{"formula": "Y₅Na₂Rb₃O₁₀", "sg": "P-1", "xc": "r²SCAN", "unit cell volume [Å³]": 322.4, "number of atoms in the cell": 20, "volume per atom [Å³]": 16.12}
{"formula": "In₄CuNi", "sg": "P4/mmm", "xc": "GGA-PBEsol", "unit cell volume (Z = 1) [Å³]": 118.2}
{"formula": "ZnLiNaO₂", "sg": "P3m1", "xc": "r²SCAN", "unit cell volume [Å³]": 53.50, "number of atoms in the cell": 5}
{"formula": "HgCa₂", "sg": "Pnma", "xc": "r²SCAN", "unit cell volume (12 atoms) [Å³]": 374.5}
{"formula": "Al2O3", "sg": "P63/mmc", "xc": "MACE-MPA-0+D3(BJ) (machine-learned potential)", "unit cell volume [Å³]": 91.47, "number of atoms in the cell": 10, "volume per atom [Å³]": 9.147}
{"formula": "Sn₈PtCo", "sg": "C222", "xc": "MACE-MPA-0 (machine-learned potential)", "unit cell volume (20 atoms) [Å³]": 469.8}
{"formula": "HfTe", "sg": "P-6m2", "xc": "r²SCAN", "unit cell volume (Z = 1) [Å³]": 46.89}
{"formula": "zircon-type lutetium(III) phosphate", "sg": "I4₁/amd", "xc": "revPBE+D3", "unit cell volume [Å³]": 278.6, "number of formula units Z": 4, "volume per atom [Å³]": 11.61}